SnCN2 (space group P63/mmc)
functional: r2SCAN
volume per atom: 16 Å³ per atom

intermetallic FeCo2Ga (space group Fm-3m), at 6 GPa
functional: r2SCAN
lattice parameter a: 5.618 Å
density: 9.118 g/cm3
average nearest-neighbor distance ⟨dNN⟩: 2.433 Å
experimental value: FeCo2Ga (Fm-3m) at ambient pressure: a = 5.737 Å (298 K)

In2Ga3P4Sb (space group Cm), -1.2% uniaxial strain along [010]
functional: PBEsol
effective mass of electrons: 0.06 mₑ

ZrO2(001) (P42/nmc)/RuS2(100) (Pa-3) interface
functional: r2SCAN+rVV10
work of interfacial separation: 0.770 J/m²
minimum distance across the interface d_min: 2.21 Å
interface dipole: 0.538 eV

Si0.53125Ge0.34375Sn0.125/Si0.03125Ge0.96875 on Si(110)
functional: HSE06 + spin-orbit coupling
conduction band discontinuity ΔEc (positive if higher in Si0.03125Ge0.96875): 0.297 eV
computed energy gap of Si0.53125Ge0.34375Sn0.125: 0.129 eV

zinc-blende SiGe (space group F-43m), Sb on Si's site next to interstitial F, an ordered alloy
functional: HSE06
remark: F_i can rearrange into a lower defect
complex binding energy ((Sb_Si-F_i)^0 from Sb_Si^+1 + F_i^-1, energy cost of separating the pair): 0.39 eV

intermetallic K4CdZnSn2 (space group C2/m), C2/m order with 33% unlike pairs
functional: r2SCAN
energy per atom referenced to the C2/m-ordered phase with 100% unlike pairs: 0.162 meV per atom

intermetallic Mo2Co5Rh (space group Amm2)
functional: PBEsol+DMFT
largest screened d-shell local moment in the paramagnetic phase: 0.292 μ_B
max. d-shell μ_inst: 1.773 μ_B
quasiparticle mass enhancement: 1.530

cubic BN, complex of a C dopant on a N site and the B vacancy
functional: r2SCAN
remark: C_N–v_B(-3) may not be converged; C_N–v_B can rearrange into a lower defect
(-2/-3) defect level above the top of the valence band: 3.70 eV

P63/mmc WS2(0001) on R-3c Al2O3(0001)
functional: r2SCAN+rVV10 with HSE06 band edges
valence band discontinuity ΔEv (positive if higher in WS2): 1.65 eV
conduction band discontinuity ΔEc (positive if higher in WS2): -5.05 eV

tantalum germanide (Ta5Ge3) (space group I4/mcm), at 300 K
functional: r2SCAN
median mean free path Λ of thermal energy carriers: 65 nm
median heat-carrier speed: 2.7 km s⁻¹
median τ of heat-carrying phonons: 26 ps

La5Rh4 (space group Pnma)
functional: r2SCAN
remark: metallic, and in good metals electrons carry most of the heat
bulk/shear modulus ratio: 4.53
longitudinal acoustic velocity: 3.31 km s⁻¹
transverse wave speed cT: 1.37 km s⁻¹
mean sound velocity vm: 1.55 km s⁻¹
Debye temperature: 158 K
glass limit of κ_lat: 0.40 W/m-K

CaMg2(PO4)2 (space group P-3)
functional: r2SCAN
elastic modulus c15: 2.6 GPa

Na3Li3Cr2F12 (space group Ia-3d)
functional: r2SCAN+U
effective mass of electrons: 22.00 mₑ

SrSiO3 (space group P-1)
functional: an estimate of Ce³⁺'s light (r2SCAN+U ΔSCF and a learned potential's force constants, scaled to measurement)
estimated photon energy of 5d → 4f emission from trivalent cerium: 3.46 eV

Zn2GaO2N (space group Cmc21), C dopant on a N site, in equilibrium with the phases into which the crystal would decompose
functional: r2SCAN with HSE06 band edges
charge-state +1 formation energy (EF at the VB maximum): 2.04 eV
charge-state 0 formation energy (EF at the VB maximum): 2.85 eV
charge-state -1 formation energy (EF at the VB maximum): 4.69 eV

KRhP4O12 (space group C2/m)
functional: r2SCAN
computed band-gap energy: 2.4 eV

Sb2S3 (space group C2/m)
functional: r2SCAN + spin-orbit coupling
remark: The undoped crystal's own electrons and holes change the coefficient by 10 μV/K or more up to 10¹⁸ per cm³ at 900 K, and the second set's often at heavier doping and lower temperature too. Those values hang on the gap, and on giving electrons and holes the same relaxation time. r2SCAN usually makes a gap too narrow. HSE06 gives these bands a gap of 1.69 eV
intrinsic σ/τ along the most conductive axis at 900 K: 0.0056 ×10¹⁸ per Ω m s
σ2/τ (undoped, 900 K): 0.0031 ×10¹⁸ per Ω m s
undoped electrical conductivity normalised by relaxation time τ (third principal axis, 900 K): 0.0027 ×10¹⁸ per Ω m s

lithium iron tin oxide (LiFeSn2O6) (space group C2/c)
functional: HSE06
remark: not the ground state
net magnetization: 0.5 μ_B/atom

Sr3AsP (space group C2/c)
functional: r2SCAN+rVV10
ΔE_hull: 100 meV per atom
cohesive energy per atom: 3.70 eV per atom
density: 3.57 g/cm3

manganese zinc gallium oxide (MnZnGa4O8) (space group F-43m), +1% biaxial strain in the (111) plane
functional: HSE06
net magnetization: 0.4 μ_B/atom

InAsSe (space group Pnma), Se vacancy, in the growth that favours it most
functional: r2SCAN+rVV10 with HSE06 band edges
charge-state +2 formation energy (EF at the VB maximum): 1.28 eV
charge-state 0 formation energy (EF at the VB maximum): 1.18 eV
charge-state -1 formation energy (EF at the VB maximum): 2.94 eV
charge-state -2 formation energy (EF at the VB maximum): 4.51 eV

uranium nickel germanide (UNi2Ge2) (space group I4/mmm), +3% biaxial strain in the (100) plane
functional: HSE06
density of states within about 0.4 eV of the Fermi energy: 0.443 states/eV per atom
maximum local spin moment: 2.078 μ_B

TiAl3-type NbGa3, p-type conduction
functional: r2SCAN + spin-orbit coupling
remark: The undoped crystal's own electrons and holes change the coefficient by 10 μV/K or more up to 10²¹ per cm³ at 300 K, up to 10²¹ at 600 K and up to 10²¹ at 900 K, and the second set's often at heavier doping and lower temperature too. Those values, of which some even have their sign reversed, hang on the overlap, and on giving electrons and holes the same relaxation time. HSE06 gives these bands no gap
maximum PF/τ at 300 K: 1.9 ×10¹⁰ W/(m K² s)
maximum PF/τ at 600 K: 5.3 ×10¹⁰ W/(m K² s)
maximum PF/τ at 900 K: 8.4 ×10¹⁰ W/(m K² s)